Formula & Space group & Case & Method & Result \\
\hline
AgRh(SO$_4$)$_2$ & No. 12 & valence-band holes & HSE06 + spin-orbit coupling & peak thermoelectric power factor per relaxation time at 300 K 14 ×10¹⁰ W/(m K² s); peak thermoelectric power factor per relaxation time at 600 K 23 ×10¹⁰ W/(m K² s); peak thermoelectric power factor per relaxation time at 900 K 27 ×10¹⁰ W/(m K² s) \\
FeNiAl2 & Pmmm & - & r2SCAN & net magnetization 0.00 Bohr magnetons per atom \\
CeCo₉Ga₄ & #140 & - & r2SCAN & V/N 13.3 Å3/atom \\
CsIrSe2 & P63/mmc & - & PET-MAD-S 1.6 (machine-learned potential) & shear modulus (VRH average) 30.23 GPa; VRH Young's modulus 77.67 GPa; elastic tensor component C$_{11}$ 120.8 GPa; elastic tensor component C$_{12}$ 46.70 GPa; elastic tensor component C$_{13}$ 36.46 GPa; elastic tensor component C$_{33}$ 76.69 GPa \\